La$_2$Li$_2$HfZrPt$_4$ (C222) by PBEsol => volume of the conventional unit cell 407.8 Å³, number of atoms in the cell 20, volume per atom 20.39 Å³
Co$_3$Pt$_3$Ni$_2$ (Immm) by r2SCAN => unit cell volume (Z = 2) 203.5 Å³, volume per atom 12.72 Å³
AlB$_2$N$_3$ (Cmc2$_1$) by r2SCAN => conventional cell volume 173.6 Å³, number of formula units Z 4, volume per atom 7.231 Å³
RbKPuCl6 (P-31c) by r²SCAN+rVV10 => unit cell volume (Z = 2) 620.5 Å³, volume per atom 34.47 Å³
RuNi$_3$Si$_8$ (P4/mmm) by r2SCAN => unit cell volume 160.8 Å³, number of atoms in the cell 12
ordered AgBr$_{0.5}$I$_{0.5}$ (R3m) by PBEsol => volume of the conventional unit cell (hexagonal axes, 12 atoms) 377.5 Å³, volume per atom 31.46 Å³
ReP (P2$_1$3) by PBE => volume of the conventional unit cell 114.9 Å³, number of formula units Z 4
TiS (P$\bar{6}$m2) by GFN1-xTB (tight binding) => unit-cell volume (Z = 1) 31.32 Å³, volume per atom 15.66 Å³
NbCr$_2$ (I4$_1$/amd) by PET-OMat-S (machine-learned potential) => unit cell volume 168.0 Å³, number of atoms in the cell 12
PbB2GeO6 (R-3) by PBEsol => unit cell volume (hexagonal axes, Z = 3) 330.8 Å³
Ru$_5$Si (P2/m) by HSE06 => unit-cell volume 79.28 Å³, number of formula units Z 1, volume per atom 13.21 Å³
B$_2$NP (P$\bar{4}$m2) by PET-OMat-S (machine-learned potential) => unit cell volume (8 atoms) 69.11 Å³, volume per atom 8.639 Å³
KSbF6 (Fm-3m) by PBEsol => unit cell volume 740.9 Å³, number of atoms in the cell 32
Ca$_2$CuO$_2$Br$_2$ (I4/mmm) by r2SCAN => conventional cell volume 265.9 Å³, number of formula units Z 2, volume per atom 18.99 Å³
In$_2$SiS (R$\bar{3}$m) by r²SCAN-L => cell volume (hexagonal axes) 264.1 Å³, number of atoms in the cell 12
Ti$_2$Zn$_2$N (P$\bar{3}$m1) by r2SCAN => volume of the conventional unit cell 66.60 Å³, number of formula units Z 1
MgIn$_8$ (I4/mmm) by LDA => cell volume (18 atoms) 438.5 Å³
FePt$_4$Mn$_4$ (I4/mmm) by PET-OMat-S (machine-learned potential) => unit cell volume 232.8 Å³, number of atoms in the cell 18
Ir3PdGeSi3 (Pm) by PBE => cell volume 121.1 Å³, number of formula units Z 1, volume per atom 15.14 Å³
TiZrW$_2$C$_4$ (P2/m) by PET-OMAD-S (machine-learned potential) => conventional cell volume 85.36 Å³, number of formula units Z 1
Ag2ScInS4 (I-4) by r2SCAN => unit cell volume 390.4 Å³, number of atoms in the cell 16
B2 CoGa (Pm-3m) by LDA => unit cell volume 22.38 Å³, number of formula units Z 1
CaPd$_4$Ag$_8$ (I4/mmm) by r2SCAN => volume of the unit cell 469.0 Å³, number of formula units Z 2
PdGeS (Pca2$_1$) by PET-MAD-S 1.6 (machine-learned potential) => unit-cell volume 208.0 Å³, number of atoms in the cell 12